Calculated properties

Within hybrid DFT (HSE06), the Sr3ZnNb2O9 (10-11) surface (space group P-3m1) (top layer a half-occupied layer of ZnO2, then SrO, from the bulk band edges) is found to have a surface electron affinity χ of 2.28 eV.